Simulation summary

| compound | space group | case | functional | remark | result |
|---|---|---|---|---|---|
| Pb2PdBr6 | P21/c | - | r²SCAN+rVV10 | - | mean Bader basin volume (Pb) 24.1 Å³; mean Bader basin volume (Pd) 17.8 Å³; mean Bader basin volume (Br) 32.6 Å³ |
| C2H5KN3O4PS | P-1 | neutral carbon vacancy, under C-rich conditions, 2i site with fractional coordinates 0.29, 0.5, 0.36 | r²SCAN+rVV10 | ends as another defect, in which one N atom has moved into the empty site | change of net moment 0.0 μB |
| ZrNbO4 | C2/m | - | r²SCAN | - | electron density of states mass 1.6 m_e; effective density of conduction states at 300 K 5.1e+19 per cm³; distance to the next conduction band 1.02 eV; hole mass 2.6 m_e; hole density of states mass 7.0 m_e; effective density of valence states at 300 K 4.7e+20 per cm³ |
| BiMn(BO3)2 | P-1 | T = 300 K | r²SCAN+U | - | lattice thermal conductivity (a) 4.7 W/(m K); lattice thermal conductivity (b) 4.4 W/(m K); lattice thermal conductivity (c) 4.1 W/(m K) |
| La2Au3Ga4Sn | P-4m2 | neutral gold vacancy, 2g site at (0, 0.5, 0.62), under Au-rich conditions | r²SCAN | ends as Ga on Au's site beside a vacancy of Ga | formation energy 0.96 eV |
| Cu2Te2O5Br2 | P-4 | T = 600 K | r²SCAN | - | frequency below which heat is carried (50%) 27 cm-1; frequency below which heat is carried (90%) 212 cm-1 |
| FeNi2Te4 | C2/m | +1% biaxial strain parallel to (001) | PBEsol+DMFT | - | largest lasting moment of a d shell in the paramagnet 0.792 μB; largest instantaneous moment of a d shell 1.853 μB; mass enhancement of the quasiparticles 1.571 |
| Y3RhSi3 | P-1 | Bi substituting for Si (next to 1 Rh, 1 Si and 7 Y), 1 in 12 | HSE | - | density of states within about 0.4 eV of the Fermi level 0.405 states/eV per atom |